r²SCAN predicts that Mg3Zr5 [Cmmm] has a calculated band-gap energy of 0.00 eV.
r²SCAN gives NbWSi2C4 [P3m1] a volume per atom of 11.9 Å³/atom.
r²SCAN predicts that Pd4Au4In [I4/mmm] has an average imaginary part of the interband relative permittivity (800–2500 nm) of 17.
r²SCAN+rVV10 predicts that Cs3LaPu2Se6 [C2/m] has a first-neighbor distance r(Pu–Se) of 2.95 Å, a first-neighbor distance r(La–Se) of 3.02 Å and a first-neighbor distance r(Cs–Se) of 3.57 Å.
r²SCAN+rVV10 gives LiCd2AlTe4 [I-4] a volume per atom of 31.8 Å³/atom.
r²SCAN+rVV10 predicts that Ba2RhAs [P21/m] has a modulus of rigidity (G) of 10.5 GPa, an elastic modulus of 29.1 GPa, a Poisson ratio of 0.39, a mass density of 6.35 g/cm3, a bulk modulus of 42.7 GPa and a universal elastic anisotropy index of 4.0.
PBEsol gives InAl2P3 [Imm2] (-1.2% biaxial strain in the (001) plane) an a-axis length of 3.908 Å, a cell length b of 11.72 Å, a c lattice constant of 5.668 Å, a mass density of 3.348 g/cm3, an average nearest-neighbour interatomic distance of 2.379 Å and a distance from indium to the closest atom in its first coordination shell of 2.512 Å.
r²SCAN predicts that TaMoB2 [Amm2] has a worst-axis resistivity scaling figure of merit ρ_0 × λ of 12.2 ×10⁻¹⁶ Ω m².
r²SCAN+U predicts that MgFeTi4O10 [Amm2] has a calculated band-gap energy of 1.48 eV.
PBEsol gives CsAcSe2 [P63/mmc] a static ε_r of 11.7.
r²SCAN gives Zr3Rh4Zn [R-3m] a ΔE_f of -0.80 eV per atom.
r²SCAN gives Er3Ag3Ga8 [Immm] a volume per atom of 18.4 Å³/atom.
r²SCAN+rVV10 gives C16H18 [P21/c] a hull distance of 107 meV/atom, an E_coh per atom of 4.93 eV per atom and a mass density of 1.21 g/cm3.
HLE16 predicts that SrCaZnTeO6 [Cm] has an electron effective mass m* of 0.49 m_0.
r²SCAN+D3(BJ) predicts that a P atom occupying a S lattice site (P_{S}) (site 5 of 6) in SnNbVS6 [P3m1] (16.7% P substitution) has a DOS within ~0.4 eV of E_F of 0.352 states/eV per atom, a spin polarisation in the vicinity of the Fermi level of 60.18 %, a M_tot per cell of 1.048 μB and a highest spin magnetic moment among all atomic sites of 1.266 μB.
r²SCAN predicts that BaLaCu2As2 [P-3m1] has an electric field gradient (EFG) V_zz at barium nuclei of -8.50 ×10²¹ V/m², a η_Q(Ba) of 0.00, a magnitude of the Ba quadrupole coupling constant of 48.5 MHz, a highest nuclear quadrupole resonance frequency of barium of 24.3 MHz, an electric field gradient (EFG) V_zz at lanthanum nuclei of -0.65 ×10²¹ V/m² and a η_Q(La) of 0.00.
PET-MAD-S 1.6 (machine-learned potential) gives PbSn2HgSe4 [Cmmm] an incompressibility of 53 GPa.
r²SCAN gives CaCu2O4 [Pmna] (at a temperature of 600 K) a lattice thermal conductivity along the a axis of 6.4 W/(m K), a κ_L along b of 2.2 W/(m K) and a lattice part of the thermal conductivity along c of 4.5 W/(m K).
r²SCAN+rVV10 predicts that MnAl2Te4 [I-42m] (at a temperature of 300 K) has a median heat-carrier MFP of 61 nm, a median phonon group velocity (heat-carrying modes) of 1.7 km s⁻¹ and a τ_median of heat-conducting phonons of 32 ps.
r²SCAN+rVV10 predicts that Y8NiTe4Se3 [R-3m] has a 4d-projected local density of states at the Fermi level per eV per yttrium atom of 0.53, a 3d-projected local density of states at the Fermi level per eV per nickel atom of 0.11, a 5s-projected local density of states at the Fermi level per eV per tellurium atom of 0.003, a 5p-projected local density of states at the Fermi level per eV per tellurium atom of 0.086 and a 4p-projected local density of states at the Fermi level per eV per selenium atom of 0.040.
r²SCAN gives the (110) surface of Mg2GaPN4 [Pmn21] (ending in Ga over N) an outward relaxation of surface Ga atoms relative to the slab center of -0.34 Å.
r²SCAN+rVV10 gives francisite (BiCu3O2(SeO3)2Cl) an electron effective mass m* of 2.30 m_0.
r²SCAN gives BaCu2P2S6 [P-1] a hull distance of 77 meV/atom, an E_coh per atom of 3.87 eV per atom and a mass density of 3.35 g/cm3.
r²SCAN gives NiPt2Cu [P4/mmm] an average QTAIM atomic volume of Ni of 10.1 Å3, an average QTAIM atomic volume of Pt of 16.6 Å3 and an average QTAIM atomic volume of Cu of 9.9 Å3.
HSE06 predicts that KBe2P3O10 [C2/c] has a calculated band-gap energy of 7.63 eV.
r²SCAN predicts that HfTa2C2 [Immm] has a ΔE_f of -0.77 eV per atom.
rev-vdW-DF2 gives SnSiSe3 [Cc] a calculated band-gap energy of 0.73 eV.
r²SCAN gives Na5CaH7 [Cmcm] a VB1–VB2 splitting of 0.00 eV.
r²SCAN with HSE06 band edges gives interstitial Sn (Sn_{i}) in lutetium stannate [Fd-3m] (remark: further charges may be stable) a charge-state transition level (4+/2+) referenced to the VBM of 2.45 eV, a charge-state transition level (4+/2+) under the CBM of 1.97 eV, a charge-state transition level (2+/+) referenced to the VBM of 3.75 eV, a charge-state transition level (2+/+) under the CBM of 0.67 eV, a charge-state transition level (+/0) referenced to the VBM of 4.20 eV and a charge-state transition level (+/0) under the CBM of 0.21 eV.
r²SCAN with spin–orbit coupling gives holes in Ba2ZnHfS5 [Cmc21] (remark: The undoped crystal's own electrons and holes change the coefficient by 10 μV/K or more up to 10¹⁸ per cm³ at 900 K, and the second set's often at heavier doping and lower temperature too. Those values hang on the gap, and on giving electrons and holes the same relaxation time. r2SCAN usually makes a gap too narrow. HSE06 gives these bands a gap of 1.90 eV) a Seebeck coefficient (1e+18 cm⁻³ doping, 300 K) of 524 uV/K, a Seebeck coefficient (1e+19 cm⁻³ doping, 300 K) of 331 uV/K, a Seebeck coefficient (1e+20 cm⁻³ doping, 300 K) of 168 uV/K and a Seebeck coefficient (1e+21 cm⁻³ doping, 300 K) of 59 uV/K.
r²SCAN gives Y5P4S [I4/m] a ħω_p,a of 3.6 eV and a c-axis plasma frequency of 3.7 eV.
r²SCAN gives 1:2 ordered perovskite barium magnesium niobium oxide (at a temperature of 300 K) a lattice thermal conductivity along the a axis of 5.3 W/(m K), a κ_L along b of 5.3 W/(m K) and a lattice part of the thermal conductivity along c of 4.8 W/(m K).